Calculated properties

## PrPS4 (I41/acd)
r²SCAN results
rms displacement of Pr along c at 298 K: 0.093 Å
Pr RMS displacement ⊥ c at 298 K: 0.105 Å
rms displacement of P along c at 298 K: 0.091 Å
P RMS displacement ⊥ c at 298 K: 0.102 Å
rms displacement of S along c at 298 K: 0.112 Å
S RMS displacement ⊥ c at 298 K: 0.117 Å

## InAgRb2Cl6 double perovskite
r2SCAN+rVV10 results
EFG V_zz (Rb): 0.00 ×10²¹ V/m²
EFG V_zz (Ag): 0.00 ×10²¹ V/m²
EFG V_zz (In): 0.00 ×10²¹ V/m²
EFG V_zz (Cl): 13.5 ×10²¹ V/m²
asymmetry parameter of the electric field gradient at Cl: 0.00
magnitude of C_Q(Cl): 26.6 MHz